Simulation summary

Y4RuPt3 in P4/mmm by r²SCAN → permittivity at 633 nm (ε1) -6.0, permittivity at 633 nm (ε2) 13
SnTlRbTe2 in C2/m by r²SCAN+rVV10 → energy above hull 83 meV/atom, cohesive energy 2.88 eV/atom, density 5.59 g/cm³, formation energy with spin-orbit coupling -0.526 eV/atom
Al2La6SiS14 in P3 by r²SCAN → nearest neighbours (Si–S) 2.10 Å, nearest neighbours (Al–S) 2.20 Å, nearest neighbours (La–S) 2.87 Å
ZnIrY in Cmcm by r²SCAN → absorption of a small sphere in water (400 to 700 nm) 17 μm²/μm³, absorption of a small sphere in water (700 to 1350 nm) 5.2 μm²/μm³
ZrInAgS4 in Imma, free holes by r²SCAN + SOC (remark: The undoped crystal's own electrons and holes change the coefficient by 10 μV/K or more up to 10¹⁸ per cm³ at 900 K, and the second set's often at heavier doping and lower temperature too. Those values hang on the gap, and on giving electrons and holes the same relaxation time. r2SCAN usually makes a gap too narrow. HSE06 gives these bands a gap of 1.45 eV) → Seebeck coefficient at 900 K (doping 1e+18 per cm³) 341 μV/K, Seebeck coefficient at 900 K (doping 1e+19 per cm³) 565 μV/K, Seebeck coefficient at 900 K (doping 1e+20 per cm³) 376 μV/K, Seebeck coefficient at 900 K (doping 1e+21 per cm³) 184 μV/K
Ti2CN in R-3m, Sb at infinite dilution by r²SCAN → heat of solution of Sb 5.57 eV, heat of solution of Sb at saturation 5.57 eV, change of volume by one atom of Sb 6.9 Å³
KF in Fm-3m by r²SCAN+D4 → elastic constant C33 79.8 GPa, elastic constant C44 12.2 GPa, elastic constant C66 12.2 GPa [measured: C44 = 12.52 GPa (single crystal, 300 K)]
Ba(BF4)2 in C2/m, holes by r²SCAN + SOC (remark: The holes are so heavy that they may hop rather than move in bands, which the calculation assumes) → Seebeck coefficient at 300 K (doping 1e+18 per cm³) 800 μV/K, Seebeck coefficient at 300 K (doping 1e+19 per cm³) 601 μV/K, Seebeck coefficient at 300 K (doping 1e+20 per cm³) 403 μV/K, Seebeck coefficient at 300 K (doping 1e+21 per cm³) 205 μV/K